r2SCAN meta-GGA predicts that Ag2Cd (C2/c) has a total spin moment per formula unit of 0.00 μB. DFT (PBEsol) predicts that KHgBO3 (P2_1/m) has a total spin moment per formula unit of 0.00 μB. r2SCAN+rVV10 predicts that barium orthotitanate (Ba2TiO4) (I4/mmm) has a total spin moment per formula unit of 0.00 μB. PBE+D3(BJ) gives VSnTe4 (P-3m1) (remark: another spin order may be lower) a total spin moment per formula unit of 1.53 μB. r2SCAN meta-GGA predicts that Sr2Cu3O4Cl2 (I4/mmm) (remark: doubtful) has a total spin moment per formula unit of 1.05 μB. PBE+U predicts that Gd2NiCu4B4 (C2/m) (remark: another spin order may be lower) has a total spin moment per formula unit of 14.32 μB. r2SCAN meta-GGA predicts that AgAuAl2O4 (P-6m2) has a total spin moment per formula unit of 0.00 μB. r2SCAN+U gives Zn2FeRh3O8 (R-3m) a total spin moment per formula unit of 0.00 μB. DFT (PBE) gives MgCoO2 (Pmn2_1) (remark: not the ground state) a total spin moment per formula unit of 3.0 μB. r2SCAN+rVV10 predicts that Ge3SiTe4 (Pmn2_1) has a total spin moment per formula unit of 0.00 μB. r2SCAN meta-GGA gives Li3MnNb4O12 (P1) a total spin moment per formula unit of 4.05 μB. DFT (PBEsol) predicts that WIr2Co (I4/mmm) (remark: another spin order may be lower) has a total spin moment per formula unit of 1.33 μB. r2SCAN+rVV10 gives iron(II) selenide (FeSe) (P2/c) a total spin moment per formula unit of 0.00 μB. r2SCAN+rVV10 gives InAlSb2 (P-4m2) a total spin moment per formula unit of 0.00 μB. r2SCAN meta-GGA gives SrLu3Zr8N12 (P2/m) a total spin moment per formula unit of 0.00 μB. r2SCAN meta-GGA gives TlAl3Te5 (P2_1) a total spin moment per formula unit of 0.00 μB. r2SCAN meta-GGA gives Eu2Y2Se5 (I4/mmm) (remark: the magnetic order is undecided) a total spin moment per formula unit of 13.63 μB. r2SCAN meta-GGA predicts that Ni8Ge (I4/mmm) has a total spin moment per formula unit of 4.16 μB. HSE06+D3 gives Sr2Cd3I10 (R-3m) a total spin moment per formula unit of 0.00 μB. r2SCAN+rVV10 gives SrPdIn4 (Cmcm) a total spin moment per formula unit of 0.00 μB. DFT (PBEsol) gives AgCuFe2O4 (P-6m2) (remark: doubtful: it relaxed to a cell whose proportions differ from the given one's by over 8%; other calculations of this phase find no net moment) a total spin moment per formula unit of 2.05 μB. r2SCAN+rVV10 predicts that LiB3O5 (P21) has a total spin moment per formula unit of 0.00 μB. r2SCAN meta-GGA gives NbCo3Rh6 (C2/m) a total spin moment per formula unit of 8.75 μB. r2SCAN meta-GGA gives Y4ZrN5 (I4/mmm) a total spin moment per formula unit of 0.00 μB.